Computed values

Q: What does r²SCAN+rVV10 with HSE06 band edges give for tetragonal TiAl(101)/cubic BAs(110) (remark: this method failed a lab check: a barrier's change between two metals on one substrate)?
A: The n-SBH is 1.11 eV and the p-SBH is 0.645 eV.

Task: estimate the r²SCAN result for AgZrF<sub>5</sub> (Immm, No. 71).
Answer: ΔE<sub>hull</sub> 90 meV/atom, atomization energy per atom 5.01 eV atom⁻¹ and crystallographic density D<sub>x</sub> 3.91 g/cm3

Q: What does the Boltzmann equation for a metal (on r²SCAN's electron-phonon coupling, with PBEsol's spin-orbit correction) give for AcPtGe<sub>3</sub> (I4mm, No. 107)?
A: The r2SCAN electron mean free path at 300 K, including any spin-orbit correction is 10.8 nm, the phonon-limited electrical resistivity at 300 K is 19.17 micro-ohm cm, the ρ(300 K) for 8 nm × 8 nm wire (r2SCAN, SOC-corrected where applicable) is 28.3 micro-ohm cm, the Drude relaxation time at 300 K (r2SCAN, with any spin-orbit correction) is 11.4 fs, the ratio of worst-direction to best-direction resistivity in r2SCAN, after any SOC correction is 2.83 and the phonon-limited resistivity at 300 K along the most conductive direction (r2SCAN, with any spin-orbit correction) is 15.04 micro-ohm cm.

Q: What does SevenNet-0 (machine-learned potential) give for BeHgCdO<sub>3</sub> (Imm2, No. 44)?
A: The mean atomic volume is 13.1 Å^3/atom.

Task: estimate the r²SCAN result for the (001) surface of Zr<sub>8</sub>Ga<sub>3</sub>Ge<sub>11</sub>BiTe (Amm2, No. 38).
Answer: specific surface energy 0.30 J m-2

Q: What does r²SCAN give for Y<sub>2</sub>TeSeF<sub>2</sub> (C2/m, No. 12) (+0.5% biaxial strain parallel to (010))?
A: The energy relative to the unstrained structure is 0.467 meV/atom and the direction-averaged in-plane stress σ<sub>ip</sub> (positive for tension) is 0.657 GPa.

Q: What does PET-MAD (a learned potential that was trained on r²SCAN), at its own relaxed structure and not DFT's give for Pd<sub>2</sub>ZrSn (Fm-3m, No. 225)?
A: The E<sub>f</sub> is -0.75 eV atom⁻¹.

Q: What does r²SCAN+rVV10 give for Na<sub>2</sub>AlH<sub>5</sub> (P4/mmm, No. 123) (+3.6% biaxial strain parallel to (110))?
A: The electron band mass is 0.44 m0.

Task: estimate the r²SCAN+rVV10 result for KNa<sub>2</sub>Ag<sub>2</sub>Br<sub>5</sub> (C2/m, No. 12).
Answer: ΔE(VB1–VB2) 0.00 eV

Task: estimate the PBEsol result for Al<sub>2</sub>Ga<sub>2</sub>Se<sub>3</sub>STe<sub>2</sub> (Pm, No. 6) (2:2 superlattice).
Answer: reciprocal of the direction-averaged inverse hole effective mass 0.467 m0

Q: What does r²SCAN+rVV10 give for Bi<sub>2</sub>TeSCl<sub>2</sub> (P3m1, No. 156)?
A: The electron band mass is 0.59 m0.

Q: What does r²SCAN+rVV10 give for Ba<sub>2</sub>CaIn<sub>2</sub>P<sub>4</sub> (C2/m, No. 12) (at a temperature of 300 K)?
A: The lattice thermal conductivity κ<sub>L</sub> is 2.3 W m⁻¹ K⁻¹, the κ<sub>L</sub> (isotopically pure) is 2.3 W m⁻¹ K⁻¹, the lattice thermal conductivity of a polycrystal with 100 nm grains is 1.7 W m⁻¹ K⁻¹, the lattice component of thermal diffusivity is 1.6 mm²/s, the ρc_v is 1.45 MJ/(m³ K) and the heat-capacity-weighted phonon–phonon linewidth in per cent of frequency is 2.3.

Q: What does r²SCAN give for ZrTiMoPd (F-43m, No. 216)?
A: The modulus of rigidity (G) is 68.7 GPa, the Young's modulus E is 182 GPa, the negative ratio of transverse to axial strain is 0.32, the crystallographic density D<sub>x</sub> is 8.40 g/cm3, the bulk modulus under hydrostatic loading is 169 GPa and the Ranganathan–Ostoja-Starzewski anisotropy index is 0.12.

Q: What does PBEsol give for AcLuS3 (Cmcm)?
A: The E<sub>f</sub> is -2.19 eV atom⁻¹.

Task: estimate the r²SCAN+rVV10 result for C<sub>13</sub>H<sub>22</sub>B<sub>2</sub>N<sub>2</sub>Zn (P-1, No. 2).
Answer: elastic constant C<sub>44</sub> 2.0 GPa, elastic constant C<sub>55</sub> 6.2 GPa, elastic constant C<sub>66</sub> 5.1 GPa, elastic constant C<sub>14</sub> 0.1 GPa, elastic constant C<sub>15</sub> -0.1 GPa and elastic constant C<sub>16</sub> -0.3 GPa

Task: estimate the r²SCAN result for CsAlBP<sub>2</sub>O<sub>8</sub>(OH) (P2<sub>1</sub>/c, No. 14).
Answer: vibrational Helmholtz free energy at 50 K 115 meV/atom, vibrational Helmholtz free energy at 100 K 114 meV/atom, vibrational Helmholtz free energy at 200 K 107 meV/atom, vibrational Helmholtz free energy at 298 K 94 meV/atom, vibrational Helmholtz free energy at 600 K 28 meV/atom and vibrational Helmholtz free energy at 1000 K -108 meV/atom

Task: estimate the r²SCAN+rVV10 result for Ca2Ti3O8 (R-3m).
Answer: mean atomic volume 12.2 Å^3/atom

Task: estimate the SevenNet-0 (machine-learned potential) result for TbPtC2 (Amm2).
Answer: bulk modulus B 144 GPa

Q: What does HSE06 + spin-orbit coupling give for CdS0.9375Se0.0625/In0.25Al0.75As on MgS0.8125Te0.1875(110) (remark: this method failed a lab check: barrier for electrons)?
A: The conduction-band offset (In<sub>0.25</sub>Al<sub>0.75</sub>As minus CdS<sub>0.9375</sub>Se<sub>0.0625</sub>) is 1.019 eV.

Task: estimate the r²SCAN with HSE06's shift result for non-crystalline Si<sub>0.46</sub>C<sub>0.25</sub>N<sub>0.19</sub>H<sub>0.1</sub> (density 2.580 g/cm³) (remark: a learned potential made the glass; this method failed a lab check: refractive index).
Answer: optical constant n at 633 nm 2.531

Q: What does HSE06 give for CsCuScS<sub>3</sub> (Cmcm, No. 63)?
A: The calculated minimum direct energy gap is 0.66 eV.

Q: What does r²SCAN give for ZrPdZnAl (F-43m)?
A: The number of electrons in occupied 3p states per Al atom is 2.7 and the E<sub>F</sub>-referenced center of mass of the occupied Al 3p partial DOS is -3.58 eV.

Task: estimate the HSE06 + spin-orbit coupling result for electron transport in LaAsO<sub>3</sub> (P2<sub>1</sub>/m, No. 11).
Answer: Seebeck coefficient at 600 K and a carrier concentration of 1e+18 cm⁻³ -646 uV/K, Seebeck coefficient at 600 K and a carrier concentration of 1e+19 cm⁻³ -448 uV/K, Seebeck coefficient at 600 K and a carrier concentration of 1e+20 cm⁻³ -256 uV/K and Seebeck coefficient at 600 K and a carrier concentration of 1e+21 cm⁻³ -99 uV/K

Task: estimate the PBEsol result for FeIrPdGa (F-43m, No. 216) (remark: without LO-TO splitting).
Answer: ω<sub>max</sub>(Γ) 210 1/cm